At the r2SCAN level, La<sub>13</sub>Gd<sub>3</sub>O<sub>24</sub> (No. 5) shows an occupation n_5d per La atom of 1.2, a DOS-weighted average of E − E<sub>VBM</sub> over occupied La 5d states of -1.65 eV, an occupation n_4f per La atom of 0.2, a DOS-weighted average of E − E<sub>VBM</sub> over occupied La 4f states of -0.78 eV, an occupation n_5d per Gd atom of 1.2 and a DOS-weighted average of E − E<sub>VBM</sub> over occupied Gd 5d states of -1.61 eV. According to r2SCAN, GdCmZr2O7 (Imma) has an occupation n_5d per Gd atom of 1.1, a DOS-weighted average of E − E<sub>VBM</sub> over occupied Gd 5d states of -3.27 eV, an occupation n_4f per Gd atom of 7.1, a DOS-weighted average of E − E<sub>VBM</sub> over occupied Gd 4f states of -3.35 eV, a number of electrons in occupied 6d states per curium atom of 1.1 and a centre of the filled Cm 6d band with respect to the valence band maximum of -3.33 eV. At the r2SCAN level, stage-1 LiC<sub>6</sub> shows an occupation n_2p per C atom of 2.9 and a centroid of the occupied C 2p PDOS (E<sub>F</sub> = 0) of -8.08 eV. According to r2SCAN+rVV10, MoTe<sub>3</sub> (No. 14) has an occupation n_4d per Mo atom of 5.4, a DOS-weighted average of E − E<sub>VBM</sub> over occupied Mo 4d states of -2.20 eV, an occupation n_5s per Te atom of 1.8, a DOS-weighted average of E − E<sub>VBM</sub> over occupied Te 5s states of -11.41 eV, an occupation n_5p per Te atom of 4.1 and a DOS-weighted average of E − E<sub>VBM</sub> over occupied Te 5p states of -3.13 eV. According to r2SCAN+U, Ag<sub>6</sub>CuF<sub>8</sub> (No. 12) has an occupation n_4d per Ag atom of 9.9, a DOS-weighted average of E − E<sub>VBM</sub> over occupied Ag 4d states of -1.25 eV, an occupation n_3d per Cu atom of 9.1, a DOS-weighted average of E − E<sub>VBM</sub> over occupied Cu 3d states of -3.77 eV, an occupation n_2p per F atom of 5.7 and a DOS-weighted average of E − E<sub>VBM</sub> over occupied F 2p states of -3.73 eV. According to r2SCAN, LaMg<sub>2</sub>Pd<sub>4</sub>Zn (No. 166) has an occupation n_5d per La atom of 2.1, a centroid of the occupied La 5d PDOS (E<sub>F</sub> = 0) of -2.00 eV, an occupation n_4f per La atom of 0.2, a centroid of the occupied La 4f PDOS (E<sub>F</sub> = 0) of -1.93 eV, an occupation n_4d per Pd atom of 9.5 and a centroid of the occupied Pd 4d PDOS (E<sub>F</sub> = 0) of -3.17 eV. According to r2SCAN, W<sub>2</sub>FeB<sub>2</sub> (No. 127) has an occupation n_5d per W atom of 5.0, a centroid of the occupied W 5d PDOS (E<sub>F</sub> = 0) of -4.14 eV, an occupation n_3d per Fe atom of 6.6, a centroid of the occupied Fe 3d PDOS (E<sub>F</sub> = 0) of -3.37 eV, an occupation n_2p per B atom of 2.6 and a centroid of the occupied B 2p PDOS (E<sub>F</sub> = 0) of -5.45 eV. At the r2SCAN+rVV10 level, Rb<sub>2</sub>HgPtBr<sub>6</sub> (No. 225) shows an occupation n_4p per Br atom of 5.5 and a centroid of the occupied Br 4p PDOS (E<sub>F</sub> = 0) of -3.37 eV. At the r2SCAN+U level, NiV<sub>2</sub>(NH<sub>3</sub>)<sub>2</sub>O<sub>6</sub> (No. 62) shows an occupation n_3d per Ni atom of 8.2, a DOS-weighted average of E − E<sub>VBM</sub> over occupied Ni 3d states of -2.40 eV, an occupation n_3d per V atom of 2.9, a DOS-weighted average of E − E<sub>VBM</sub> over occupied V 3d states of -3.90 eV, an occupation n_2p per O atom of 4.8 and a DOS-weighted average of E − E<sub>VBM</sub> over occupied O 2p states of -2.99 eV. At the r2SCAN level, ScFe<sub>4</sub>B (No. 191) shows an occupation n_3d per Sc atom of 1.9, a centroid of the occupied Sc 3d PDOS (E<sub>F</sub> = 0) of -2.11 eV, an occupation n_3d per Fe atom of 6.8, a centroid of the occupied Fe 3d PDOS (E<sub>F</sub> = 0) of -2.59 eV, an occupation n_2p per B atom of 2.8 and a centroid of the occupied B 2p PDOS (E<sub>F</sub> = 0) of -4.08 eV. At the r2SCAN level, Ni<sub>2</sub>AuSn (No. 59) shows an occupation n_5p per Sn atom of 3.1 and a centroid of the occupied Sn 5p PDOS (E<sub>F</sub> = 0) of -4.41 eV. According to r2SCAN+rVV10, BiSbS<sub>3</sub> (No. 12) has an occupation n_6s per Bi atom of 1.9, a DOS-weighted average of E − E<sub>VBM</sub> over occupied Bi 6s states of -10.47 eV, an occupation n_6p per Bi atom of 2.2, an occupation n_5s per Sb atom of 1.8, a DOS-weighted average of E − E<sub>VBM</sub> over occupied Sb 5s states of -8.76 eV and an occupation n_5p per Sb atom of 2.4. At the r2SCAN level, BaOs4Sb12 (Im-3) shows an occupation n_5p per Ba atom of 6.0, a centroid of the occupied Ba 5p PDOS (E<sub>F</sub> = 0) of -13.47 eV, an occupation n_5d per Os atom of 7.4, a centroid of the occupied Os 5d PDOS (E<sub>F</sub> = 0) of -1.83 eV, an occupation n_5s per Sb atom of 1.7 and a centroid of the occupied Sb 5s PDOS (E<sub>F</sub> = 0) of -9.01 eV. At the r2SCAN+rVV10 level, BaMgGeSe<sub>4</sub> (No. 11) shows an occupation n_5p per Ba atom of 6.0, a DOS-weighted average of E − E<sub>VBM</sub> over occupied Ba 5p states of -13.14 eV, an occupation n_4s per Ge atom of 1.3, a DOS-weighted average of E − E<sub>VBM</sub> over occupied Ge 4s states of -9.90 eV, an occupation n_4p per Ge atom of 2.3 and an occupation n_4p per Se atom of 4.9. At the r2SCAN level, RbNi<sub>2</sub>S<sub>3</sub> (No. 166) shows an occupation n_4p per Rb atom of 6.0, a DOS-weighted average of E − E<sub>VBM</sub> over occupied Rb 4p states of -11.27 eV, an occupation n_3d per Ni atom of 8.7, a DOS-weighted average of E − E<sub>VBM</sub> over occupied Ni 3d states of -1.54 eV, an occupation n_3p per S atom of 4.7 and a DOS-weighted average of E − E<sub>VBM</sub> over occupied S 3p states of -3.26 eV. At the r2SCAN level, SrScNi10 (Pmmm) shows an occupation n_3d per Sc atom of 1.8, a centroid of the occupied Sc 3d PDOS (E<sub>F</sub> = 0) of -2.52 eV, an occupation n_3d per Ni atom of 8.9 and a centroid of the occupied Ni 3d PDOS (E<sub>F</sub> = 0) of -1.94 eV.